Simulation summary

Formula; Space group; Case; Theory; Remark; Result
Ni1 Ta3; Pm-3n, No. 223; on the lattice of V3Ni; PBEsol+DMFT; -; electronic specific heat coefficient 8.372 mJ/(mol K²)
Ag3(AsO4)2; P21/c; -; DFT-r2SCAN; -; "vibrational entropy S_vib at T = 50 K 36 J/(mol K); vibrational entropy S_vib at T = 100 K 101 J/(mol K); vibrational entropy S_vib at T = 200 K 217 J/(mol K); vibrational entropy S_vib at T = 298 K 308 J/(mol K); vibrational entropy S_vib at T = 600 K 503 J/(mol K); vibrational entropy S_vib at T = 1000 K 660 J/(mol K)"
Ag1 Y2 Zn2; C2/m, No. 12; -; DFT-r2SCAN; -; "hull distance 59 meV per atom; cohesive energy 3.15 eV/atom; DOS at the Fermi level 0.60 per eV per atom; bare Sommerfeld coefficient 7.10 mJ/(mol K²); volumetric mass density 6.30 g cm⁻³"
Hf1 P3 Y2; P-3m1, No. 164; -; DFT-r2SCAN; -; "hull distance 10 meV per atom; cohesive energy 5.84 eV/atom; DOS at the Fermi level 0.23 per eV per atom; bare Sommerfeld coefficient 3.24 mJ/(mol K²); volumetric mass density 5.94 g cm⁻³; E_form (SOC) -1.715 eV/atom"
Ba1 Ca5 O2 Si2; Imm2, No. 44; -; DFT-r2SCAN; -; "mean coefficient of linear thermal expansion at room temperature 12.89 10⁻⁶/K; Grüneisen constant γ at room temperature 1.327; heat capacity C_p at room temperature 231.9 J/(mol K); entropy S at T = 298.15 K 305.4 J/(mol K)"
Mg8PdPt2; Immm; -; DFT-r2SCAN; -; "hull distance 34 meV per atom; cohesive energy 3.21 eV/atom; DOS at the Fermi level 0.30 per eV per atom; bare Sommerfeld coefficient 7.9 mJ/(mol K²); volumetric mass density 5.73 g cm⁻³; E_form (SOC) -0.547 eV/atom"
amorphous Al0.75Ge0.2Zr0.05O1.625; -; -; r²SCAN+rVV10; a learned potential made the glass; "S_vib(300 K) 1.73 k_B per atom; zero-point vibrational energy (ZPVE) 87.3 meV per atom"
Ba2 Sb1 Sn1 Te5; Cmc21, No. 36; -; r²SCAN+rVV10; -; "hull distance 33 meV per atom; cohesive energy 3.60 eV/atom; DOS at the Fermi level 0.24 per eV per atom; bare Sommerfeld coefficient 5.13 mJ/(mol K²); volumetric mass density 5.79 g cm⁻³; E_form (SOC) -1.015 eV/atom"